- α-CaF2: DFT (PBE) volume of the unit cell (Z = 4) 166.8 Å³
- Mo2LiB6 [P6/mmm, hexagonal]: r2SCAN meta-GGA volume of the unit cell 75.78 Å³, number of atoms in the cell 9
- BaZnGe3 [I4mm]: MS-PBEl volume of the unit cell 226.1 Å³, number of atoms in the cell 10
- Sc2ZrTi2N5 [R-3m]: DFT (PBEsol) volume of the unit cell (hexagonal axes, 30 atoms) 314.1 Å³, volume per atom 10.47 Å³
- MgS2O7 [P21, monoclinic]: r2SCAN meta-GGA volume of the unit cell 268.6 Å³, number of formula units Z 2
- Pd: DFT (PBEsol) volume of the unit cell (4 atoms) 58.84 Å³
- VZr2Se3S3 [P1]: BEEF-vdW volume of the unit cell 220.7 Å³, number of atoms in the cell 9
- PdAsN [P213, cubic]: GAM volume of the unit cell 178.7 Å³, number of atoms in the cell 12
- InTaAsSe [P3m1, trigonal]: r2SCAN+rVV10 volume of the unit cell 91.76 Å³, number of atoms in the cell 4
- PbCaS2 [P4/mmm, tetragonal]: DFT (PBEsol) volume of the unit cell 96.87 Å³, number of atoms in the cell 4
- FeMn [P4/mmm, tetragonal]: PET-OMat-S (machine-learned potential) volume of the unit cell (2 atoms) 22.29 Å³
- Ni9V4Dy3C2 [P6/mmm, hexagonal]: DFT (PBE) volume of the unit cell (Z = 1) 240.8 Å³
- rock-salt HfC [Fm-3m, cubic]: DFT (PBE) volume of the unit cell 100.4 Å³, number of atoms in the cell 8, volume per atom 12.54 Å³
- Al4SbP3 [Amm2, orthorhombic]: r2SCAN meta-GGA volume of the unit cell 360.6 Å³, number of formula units Z 2
- MgScHf [I4mm]: MS2 volume of the unit cell 135.6 Å³, number of formula units Z 2
- Zn3SSeTe [Imm2]: Stillinger-Weber (force field) volume of the unit cell (Z = 2) 286.1 Å³
- Cu2NI [C2]: DFT (PBEsol) volume of the unit cell 154.5 Å³, number of formula units Z 2
- D0a Cu3Ti: r2SCAN+D3(BJ) volume of the unit cell (8 atoms) 98.49 Å³
- chiolite (Al3Na5F14): DFT (PBEsol) volume of the unit cell (44 atoms) 515.2 Å³
- GaAg2BSe2S2 [C2, monoclinic]: PET-OMAD-S (machine-learned potential) volume of the unit cell 315.9 Å³, number of formula units Z 2
- TcNbN [P4/mmm, tetragonal]: r2SCAN meta-GGA volume of the unit cell (9 atoms) 108.7 Å³, volume per atom 12.08 Å³
- MoLaO3 [Pnma, orthorhombic]: r2SCAN+U volume of the unit cell 269.2 Å³, number of atoms in the cell 20
- B2 AlRu [Pm-3m, cubic]: WC volume of the unit cell (2 atoms) 26.48 Å³
- Mn2Sm2O7 [Fd-3m, cubic]: r2SCAN+U volume of the unit cell 1021 Å³, number of formula units Z 8
- HgErRbCl6 [P312, trigonal]: r2SCAN+rVV10 volume of the unit cell 284.2 Å³, number of atoms in the cell 9
- CaCdOTe [P63mc]: HSE06 hybrid DFT volume of the unit cell (8 atoms) 190.8 Å³
- LuAgCd3Te5 [P3m1]: r2SCAN+rVV10 volume of the unit cell 329.6 Å³, number of atoms in the cell 10, volume per atom 32.96 Å³
- Sn2SrSe5 [Pccn, orthorhombic]: r2SCAN meta-GGA volume of the unit cell 903.0 Å³, number of atoms in the cell 32
- ZnAgSr [P-62m, hexagonal]: r2SCAN+SOC volume of the unit cell 221.9 Å³, number of formula units Z 3, volume per atom 24.65 Å³
- ZnAl2Mo3V6 [Immm, orthorhombic]: HSE06 hybrid DFT volume of the unit cell 333.7 Å³, number of formula units Z 2
- Zr2CuO5 [C2, monoclinic]: r2SCAN meta-GGA volume of the unit cell 1463 Å³, number of atoms in the cell 128, volume per atom 11.43 Å³
- ordered Na0.8Cs0.2I [Immm, orthorhombic]: DFT (PBEsol) volume of the unit cell 758.3 Å³, number of atoms in the cell 20